Ra2LaBiO6 (I4/m) by DFT-HSE06 -> theoretical least direct gap 3.74 eV
cristobalite-type BPO4 (I-4), +1% biaxial strain in the (001) plane by TASK -> theoretical smallest direct gap 10.51 eV
AsLi2NbO6 (R3) by DFT-PBE (remark: doubtful) -> mean electron effective mass 1.10 m_e
RuCoSi2 (P4/mmm) by PET-OMat-S (machine-learned potential) -> bulk modulus 223 GPa
ordered Sc0.8Ga0.2N (R-3m) by SevenNet-l3i5+D3(BJ) (machine-learned potential) -> shear modulus (Hill average) 112.9 GPa, Young's modulus (Hill average) 286.9 GPa, elastic constant C11 379.8 GPa, elastic constant C12 136.6 GPa, elastic constant C13 109.8 GPa, elastic constant C33 404.1 GPa
F6FePd (C2/c) by r2SCAN+U -> largest altermagnetic splitting 0.28 eV, mean altermagnetic splitting 0.095 eV
AgCrO4Rb (P3m1) by DFT-HSE06 -> theoretical least direct gap 3.34 eV
Al3CeNi2 (P6/mmm) by DFT-r2SCAN -> volume 16.1 Å³/atom
Mn2O9Zn7 (P31m), double counting: following, kelvin: 600 by PBEsol+DMFT at 600 K, paramagnetic -> paramagnet's gap by DMFT 1.8 eV, paramagnet's largest lasting local moment along one axis by DMFT 4.8 μB, largest instantaneous local moment along one axis by DMFT 4.83 μB
Ga2La4N5 (C2/m) by DFT-PBEsol -> formation energy -1.04 eV/atom
Be2CrF6 (I4/m) by r2SCAN+U -> volume 14.2 Å³/atom
Ag2KPS4 (I-42m) by DFT-r2SCAN -> static dielectric constant 9.4
NaLiSnS3 (Cc) by DFT-HSE06 -> theoretical band gap 3.15 eV
Ga3VZr2 (P63/mmc) by DFT-r2SCAN -> density 7.09 g/cm³, energy above competing phases 40 meV/atom, cohesive energy 4.65 eV/atom, states at Fermi level 0.17 per eV per atom
CSiV3 (Cmcm) by DFT-r2SCAN -> density 5.59 g/cm³, cohesive energy 5.89 eV/atom, states at Fermi level 0.58 per eV per atom
FeTa2 (Fddd) by DFT-PBE -> shear modulus 51 GPa, Young's modulus 143 GPa
3R-zirconium(II) chloride by derived from perturbation theory for the dielectric response (r2SCAN) -> largest principal refractive index 3.38, largest principal Born charge of Zr 1.35 e
Fe3Co4As (Im-3m) by DFT-r2SCAN -> volume 11.7 Å³/atom
Co3Fe3Pt2 (P-6m2) by DFT-r2SCAN -> net magnetic moment 1.90 μB/atom
Ta2CS2 (tantalum carbosulfide) (R-3m) by HSE06+D3 -> net magnetic moment 0.00 μB/atom
CaMoO4 (calcium molybdenum oxide) (I41/amd) by DFT-PBEsol -> bulk modulus 78 GPa; vs lab value: CaMoO4 (I41/a): bulk modulus = 83 GPa
LiIn3 (I4/mmm) by DFT-r2SCAN -> width of the hyperbolic range of photon energy 0.00 eV, chroma C* 1, lightness L* 93, redness a* 0.00, yellowness b* 1, least plasma energy over polarisations 8.07 eV
HfSi4Ti2Zr (Pm), +3% (010) biaxial strain by DFT-PBEsol -> longest distance from Zr to its first shell of neighbours 2.996 Å, strain normal to the (010) plane -2.267 %
F6Hg3MnS2 (P-3m1) by r2SCAN+rVV10 -> theoretical least direct gap 3.09 eV